[HSE06] Mo4GeC2Sb (P-6m2): DOS near E_F (about ±0.2 eV) = 0.395 states/eV per atom